When AlFeNb6 (Pm-3) is calculated with r²SCAN, the total magnetization is 0.00 μB per formula unit. We ran r²SCAN on PtF3 (R-3) and found that its magnetic moment is 1.0 μB per formula unit.